Calculated properties

When Na4Fe2O5 [P21/c] is calculated with r²SCAN+SOC, the MAE is 0.035 meV per magnetic atom.